DFT results

At the r²SCAN level, Be$_2$SiO$_4$ in R$\bar{3}$ (temperature: 300) shows a c-axis lattice thermal conductivity at 300 K from the Boltzmann transport equation with r2SCAN of 85.03 W/(m K) and a lattice heat conductivity over linear thermal expansivity (λ$_{lat}$/α) at 300 K with the r2SCAN functional of 20.39 MW/m.